r²SCAN+U gives LiCu2O2 [Pnma] a cell volume V (20 atoms) of 200.4 Å³.
DFT (LDA) predicts that Cd₂S₃Se₂Zn₃ [R3m] has a volume of the conventional unit cell (hexagonal axes, 30 atoms) of 659.7 Å³.
r²SCAN+rVV10 predicts that F₄OV₂ [C2/c] has a volume of the unit cell of 320.3 Å³ and a number of atoms in the cell of 28.
PET-OMat-S (machine-learned potential) gives N₂ScY [P4/mmm] a conventional cell volume (Z = 1) of 52.93 Å³.
PET-OMat-S (machine-learned potential) predicts that Mg2Zn3S4Se [Imm2] has a cell volume V of 440.5 Å³ and a number of formula units Z of 2.
DFT-PBE predicts that Pb₄S₃Te [Pm-3m] has a volume of the unit cell of 239.1 Å³ and a number of formula units Z of 1.
PET-OMAD-S (machine-learned potential) predicts that Ba₃S₆W [Fm-3m] has a volume of the conventional unit cell (Z = 4) of 1132 Å³.
DFT (r2SCAN) predicts that Be₁₂HgS₁₃ [R3] has a cell volume V (hexagonal axes) of 1184 Å³, a number of formula units Z of 3 and a volume per atom of 15.18 Å³.